We ran r2SCAN meta-GGA on amorphous Si$_{24.9}$Sc$_{7}$La$_{3.2}$O$_{65}$ (remark: a learned potential made the glass) and found that its energy of formation per atom is -3.116 eV atom⁻¹.
We ran PET-OMat-S (machine-learned potential) on Ti substituting for Mn in VMoMn4 [F-43m] (1 in 16) and found that its substitution energy is 0.31 eV.
We ran HSE06 hybrid DFT on SrRu$_{2}$SiP(100) [No. 107] (d$_{slab}$ = 8.2 Å) (remark: doubtful: it includes the strain energy of another functional's geometry) and found that its γ$_{surf}$ is 1.85 J/m2.
We ran r2SCAN meta-GGA on Cu$_{2}$CdHfS$_{2}$Se$_{2}$ [No. 42] and found that its V/N is 22.6 Å³/atom.
When Pt3Si [P21/m] is calculated with r2SCAN meta-GGA, the real part of the dielectric function at 633 nm is -4.3 and the ε$_{2}$ at 633 nm is 21.
We ran r2SCAN meta-GGA on cubic Laves phase LaPt$_{2}$(111) (terminated by a half layer of La, with Pt beneath) and found that its WF is 3.15 eV.
We ran r²SCAN+rVV10 on Zr$_{4}$GaP(111) [No. 124] and found that its WF is 3.58 eV.
We ran r2SCAN meta-GGA on M'-TbTaO4 and found that its Tb RMS displacement per axis at 298 K is 0.061 Å, its Ta RMS displacement per axis at 298 K is 0.055 Å and its O RMS displacement per axis at 298 K is 0.076 Å.
When SrV$_{2}$O$_{6}$ [No. 62] is calculated with r2SCAN meta-GGA, the K$_{0}$ is 84 GPa.
When FeO [No. 15] is calculated with r²SCAN+U, the energy by which the lowest altermagnetic ordering is favored over its best non-AM competitor is -18.6 meV per magnetic atom.
When ZnTiWO6 [P-31c] is calculated with r2SCAN meta-GGA, the V$_{zz}$ at the Zn nucleus is 0.37 ×10²¹ V/m², the η$_{Q}$(Zn) is 0.00, the magnitude of e²qQ/h at the Zn site is 1.10 MHz, the highest NQR transition frequency for Zn is 0.330 MHz, the V$_{zz}$ at the Ti nucleus is 1.13 ×10²¹ V/m² and the η$_{Q}$(Ti) is 0.00.
We ran r²SCAN shifted to the HSE06 gap with spin–orbit coupling on FrMgAlF6 [Imma] and found that its optical absorption edge at 1 μm⁻¹ (direct transitions only) is 9.02 eV, its calculated energy difference ΔE (absorption onset minus band gap) is 0.05 eV, its optical absorption edge at 10 μm⁻¹ (direct transitions only) is 9.90 eV, its α$_{dir}$(589 nm) is 0.00 per μm and its maximum theoretical PV efficiency for a 0.5-micrometer-thick absorber (direct absorption only) is 0.0 %.
When a $\mathrm{N_{Se}}$ center in pyrite-type RuSe$_{2}$ is calculated with HSE06 hybrid DFT, the (3+/2+) triple donor level above the valence band is 0.35 eV, the (3+/2+) triple donor level below the conduction band is 0.91 eV, the (2+/1+) double donor level above the valence band is 0.62 eV, the (2+/1+) double donor level below the conduction band is 0.64 eV, the (1+/0) donor level above the valence band is 0.71 eV and the (1+/0) donor level below the conduction band is 0.55 eV.
We ran r²SCAN+rVV10 with HSE06 band edges on the MoS$_{2}$(0001) [P6$_{3}$/mmc]/LaAlO$_{3}$(0001) [R$\bar{3}$c] heterojunction and found that its valence band offset (MoS$_{2}$ relative to LaAlO$_{3}$) is 1.55 eV and its conduction band offset (MoS$_{2}$ relative to LaAlO$_{3}$) is -2.25 eV.
When Y$_{2}$Ag$_{2}$Te$_{3}$Se [No. 8] is calculated with r²SCAN with spin–orbit coupling (remark: The undoped crystal's own electrons and holes change the coefficient by 10 μV/K or more up to 10¹⁸ per cm³ at 900 K, and the second set's often at heavier doping and lower temperature too. Those values hang on the gap, and on giving electrons and holes the same relaxation time. r2SCAN usually makes a gap too narrow. HSE06 gives these bands a gap of 1.23 eV), the intrinsic electrical conductivity divided by the relaxation time at 600 K is 0.00062 ×10¹⁸ per Ω m s and the intrinsic electrical conductivity divided by the relaxation time at 900 K is 0.021 ×10¹⁸ per Ω m s.
We ran r²SCAN+U+rVV10 shifted to the HSE06 gap on RbCoBr$_{4}$ [No. 141] and found that its n$_{∞}$ is 1.85, its high-frequency dielectric constant is 3.43, its refractive index at a wavelength of 589 nm is 2.27, its static electronic birefringence is 0.092, its optical anisotropy Δn (589 nm) is 0.433 and its optical absorption edge at 1 μm⁻¹ (direct transitions only) is 2.26 eV.
We ran r²SCAN with spin–orbit coupling on TiFeIrGe [No. 216] and found that its magnetocrystalline anisotropy constant is -2.45 MJ/m³ and its magneto-crystalline anisotropy energy E$_{MCA}$ is -0.83 meV per magnetic atom.
When UPdSb$_{2}$ [No. 129] is calculated with r2SCAN meta-GGA, the calculated density is 10.30 g/cm^3, the decomposition energy ΔE$_{d}$ (compound minus competing phases) is 5 meV/atom, the cohesion energy is 4.30 eV atom⁻¹ and the total DOS at the Fermi energy is 0.68 per eV per atom.
We ran HSE06 hybrid DFT on TiVCr$_{4}$ [No. 216] (lattice parameters set to TiTaCr$_{4}$ values) and found that its calculated VBM–CBM gap is 0.00 eV.
We ran r²SCAN+rVV10 with HSE06 band edges on a $\mathrm{V_{Li}}$ center in LiTlS [No. 129] (at the defect's most favorable μ limit) and found that its formation energy at the VBM for charge state 0 is 1.01 eV and its formation energy at the VBM for charge state -1 is 1.02 eV.
When F on S's site in HfS3 [Cmcm] (site 4c at 0 0.72 0.25) is calculated with r²SCAN+rVV10 with HSE06 band edges, the (1+/1-) transition level above the valence band is 1.24 eV and the (1+/1-) transition level below the conduction band is 0.56 eV.
When the (001) surface of ScSeS [C2/m] (5.0 Å film) is calculated with HSE06 hybrid DFT, the average distance from each atom to its closest neighbor is 2.431 Å, the film thickness t from the outermost nuclear positions is 2.892 Å and the minimum atomic pair distance r$_{min}$ is 2.393 Å.
When BiScSnO$_{5}$ [No. 36] is calculated with r²SCAN+rVV10, the calculated density is 6.33 g/cm^3, the decomposition energy ΔE$_{d}$ (compound minus competing phases) is 144 meV/atom and the cohesion energy is 5.31 eV atom⁻¹.
We ran r²SCAN+rVV10 on Ti$_{2}$Te$_{3}$ [No. 163] and found that its average QTAIM atomic volume of Ti is 11.5 Å^3 and its average QTAIM atomic volume of Te is 34.2 Å^3.